First-principles data

CrMoFe in Cmmm
functional: SCAN+rVV10
remark: doubtful: it includes the strain energy of another functional's geometry
formation energy referenced to the Fmmm phases of Cr2Fe and Mo2Fe: -82.86 meV per atom